First-principles data

## CsF7Gd2 [Cmmm, No. 65]
r²SCAN results
electron DOS mass m_de: 42 m_0
300 K effective density of conduction-band states N_C: 6.8e+21 cm⁻³
energy distance to the next-lowest conduction band with the same spin orientation: 0.00 eV
hole effective mass: 11 m_0
hole DOS effective mass: 21 m_0
effective density of states in the valence band at room temperature: 2.4e+21 cm⁻³

## Hf2NSn2Y2 [I4/mmm, No. 139]
r²SCAN results
compression modulus: 104 GPa

## κ-BRe4Zr9
r²SCAN results
abs. cross section per particle volume (small sphere in water, 400–700 nm): 11 μm²/μm³
abs. cross section per particle volume (small sphere in water, 700–1350 nm): 4.2 μm²/μm³

## Cu7Al [Fm-3m]
r²SCAN results
300 K resistivity of 8-nm-wide square nanowires from r2SCAN, corrected for spin-orbit interaction where applicable: 13.3 μΩ cm
electron transport relaxation time τ_tr at room temperature (Drude model, r2SCAN, incl. any SOC correction): 22.3 fs
electrical resistivity due to phonon scattering at 77 K in the Ziman approximation, using r2SCAN with any correction for spin-orbit interaction: 0.52 μΩ cm
plasma frequency (r2SCAN, with any SOC correction): 7.89 eV
(1/ρ)(dρ/dT) of the phonon-limited resistivity at room temperature in r2SCAN with any SOC correction: 0.367 % per K
resistivity along the most resistive direction divided by that along the least resistive (r²SCAN, any spin-orbit correction included): 1.00

## Ca9CdO10 [C2/m], Co on Cd's site
r²SCAN with HSE06 band edges results
remark: further charges may be stable
(+/2+) double donor level below the conduction band: 4.23 eV
(0/+) donor level above the valence band: 1.57 eV
(0/+) donor level below the conduction band: 3.52 eV
(-/0) acceptor level above the valence band: 3.67 eV
(-/0) acceptor level below the conduction band: 1.42 eV

## CaCr4O8 [R-3m, No. 166]
r²SCAN+U results
magnetic moment per atom: 0.77 μB per atom

## TlPO4 [Cmcm]
r²SCAN results
F_vib(50 K): 82 meV per atom
F_vib(100 K): 80 meV per atom
F_vib(200 K): 69 meV per atom
F_vib(298 K): 52 meV per atom
F_vib(600 K): -34 meV per atom
F_vib(1000 K): -201 meV per atom

## BPt2Rh4Sc2 [I4/mmm, No. 139]
r²SCAN results
Sc 3d orbital occupancy per atom: 1.8
occupied Sc 3d band centre relative to E_F: -2.58 eV
Rh 4d orbital occupancy per atom: 8.3
occupied Rh 4d band centre relative to E_F: -2.59 eV
Pt 5d orbital occupancy per atom: 8.8
occupied Pt 5d band centre relative to E_F: -3.87 eV